{"compound": "Hf3 N1", "space_group": "R-3c", "system": "interstitial He", "method": "r2SCAN", "total magnetic moment of the cell with one extra He atom relative to the pristine cell [μ_B]": 0.00}